formula	functional	imaginary part of the dielectric constant due to interband transitions at 3 eV	imaginary part of the dielectric constant due to interband transitions at 5 eV
filled skutterudite NdPt₄Ge₁₂	DFT-r2SCAN	21	9.0